According to DFT-r2SCAN, rhombohedral Bi8 Te3 (R-3m) has a net moment of 0.00 μB per formula unit.
At the DFT-r2SCAN level, tetragonal Na1 Nb9 Se2 W4 (P4/mmm) shows a net moment of 0.00 μB per formula unit.
At the DFT-r2SCAN level, orthorhombic B4 Gd1 Os1 (Pbam) (remark: the magnetic order is undecided) shows a net moment of 0.00 μB per formula unit.
According to DFT-r2SCAN, tetragonal Cr1 La2 O6 (I-42m) has a net moment of 0.00 μB per formula unit.
According to DFT-PBEsol, monoclinic Mn2 O7 Si1 W1 (Cm) (remark: another spin order may be lower) has a net moment of 10.00 μB per formula unit.
At the r2SCAN+U+rVV10 level, rhombohedral I6 K2 Na1 V1 (R-3) shows a net moment of 2.0 μB per formula unit.
According to r2SCAN+U, triclinic Fe1 O3 V1 (P-1) has a net moment of 0.00 μB per formula unit.
According to LDA (VWN), hexagonal B1 Fe1 Mo1 (P-62m) (remark: another spin order may be lower) has a net moment of 1.11 μB per formula unit.
At the r2SCAN+rVV10 level, rhombohedral Cu3 Na1 Te2 (R3m) shows a net moment of 0.00 μB per formula unit.
According to r2SCAN+SOC, NiC2N2SeS (Cm) (remark: another spin order may be lower) has a net moment of 2.00 μB per formula unit.
At the r2SCAN+rVV10 level, trigonal Li1 Mg3 Na1 S4 (P3m1) shows a net moment of 0.00 μB per formula unit.
At the DFT-r2SCAN level, orthorhombic Al1 Fe1 Sc1 (Cmcm) shows a net moment of 1.60 μB per formula unit.
At the r2SCAN+rVV10 level, tetragonal Cu1 F4 V1 (I41md) shows a net moment of 2.00 μB per formula unit.
At the r2SCAN+rVV10 level, triclinic Ga2 O3 Sn2 (P-1) shows a net moment of 0.00 μB per formula unit.
According to r2SCAN+rVV10, monoclinic Gd8 O13 (P2/m) (remark: the magnetic order is undecided) has a net moment of 0.00 μB per formula unit.
According to r2SCAN+rVV10, trigonal As1 Ge1 O6 Tl1 (P-31c) has a net moment of 0.00 μB per formula unit.
At the DFT-r2SCAN level, monoclinic Cu2 Hg1 S2 Sn1 Te2 (C2) shows a net moment of 0.00 μB per formula unit.
At the optB88-vdW level, orthorhombic Mn3 Ni2 Pd1 Pt2 (Pmmm) (remark: another spin order may be lower) shows a net moment of 12.67 μB per formula unit.
At the r2SCAN+rVV10 level, tetragonal Au1 Cu1 S4 Sn1 Zn1 (I-4) shows a net moment of 0.00 μB per formula unit.
At the DFT-r2SCAN level, monoclinic Mg1 Na2 S4 Si1 (Pc) shows a net moment of 0.00 μB per formula unit.
According to DFT-r2SCAN, monoclinic Ag1 K3 O8 P2 (C2/m) has a net moment of 0.00 μB per formula unit.
At the DFT-r2SCAN level, monoclinic Ga1 N5 Si3 (Pm) shows a net moment of 0.00 μB per formula unit.
According to r2SCAN+rVV10, hexagonal H1 K1 Mo3 Te3 (P63/m) has a net moment of 0.00 μB per formula unit.
At the GAM level, tetragonal Al1 Pu3 (P4mm) shows a net moment of 0.00 μB per formula unit.
According to r2SCAN+D3(BJ), trigonal Pt2 Se4 Te2 Ti1 (P-3m1) has a net moment of 0.24 μB per formula unit.
According to DFT-PBE, tetragonal Mn3 Sn1 (I4/mmm) (remark: another spin order may be lower) has a net moment of 1.03 μB per formula unit.
At the DFT-r2SCAN level, trigonal N2 Sb1 U2 (P-3m1) (remark: another spin order may be lower) shows a net moment of 3.21 μB per formula unit.
According to DFT-r2SCAN, AuO2 (P42/mnm) has a net moment of 0.00 μB per formula unit.
At the DFT-r2SCAN level, α-Pt12Si5 shows a net moment of 0.00 μB per formula unit.
According to DFT-r2SCAN, tetragonal Ag1 F6 U1 (P42/mcm) (remark: the magnetic order is undecided) has a net moment of 0.00 μB per formula unit.
At the rSCAN level, cubic Co1 Mn1 (Pm-3m) shows a net moment of 4.10 μB per formula unit.
According to DFT-r2SCAN, YPd3Ga2 (P6/mmm) has a net moment of 0.00 μB per formula unit.